Calculated properties

crystal	symmetry	method	result
Pb3As2Te2S4	R-3m	r²SCAN+rVV10	n(Te 5s) per atom summed over filled states 1.9; centre of gravity of the occupied Te 5s states with respect to the top of the valence band -11.22 eV; n(Te 5p) per atom summed over filled states 4.1; centre of gravity of the occupied Te 5p states with respect to the top of the valence band -2.85 eV; n(S 3p) per atom summed over filled states 4.6; centre of gravity of the occupied S 3p states with respect to the top of the valence band -2.85 eV
BiSbO3	#15	r²SCAN	n(Sb 5p) per atom summed over filled states 1.6; centre of gravity of the occupied Sb 5p states with respect to the top of the valence band -3.36 eV; n(O 2p) per atom summed over filled states 5.0; centre of gravity of the occupied O 2p states with respect to the top of the valence band -2.88 eV
AgAu5Ge	#123	r²SCAN	n(Ge 4p) per atom summed over filled states 3.1; occupied Ge 4p band center relative to the Fermi level -4.52 eV
Mn3S4	P-1	r²SCAN	n(Mn 3d) per atom summed over filled states 5.3; centre of gravity of the occupied Mn 3d states with respect to the top of the valence band -3.24 eV; n(S 3p) per atom summed over filled states 4.9; centre of gravity of the occupied S 3p states with respect to the top of the valence band -3.37 eV